First-principles data

When ordered Si₀.₇₅Ge₀.₂₅C [P4̄3m] is calculated with DFT-HSE06 (remark: doubtful: it includes the strain energy of another functional's geometry), the E_mix (ref. SiC and GeC, both F4̄3m) is 6.403 meV atom⁻¹.